Simulation summary

When Y2TaNbN4O2 in Pm is calculated with WC (remark: doubtful: it includes the strain energy of another functional's geometry), the energy of mixing ΔE_mix (reference states: YNbN2O and YTaN2O, both in space group Pmc21) is 0.463 meV atom⁻¹.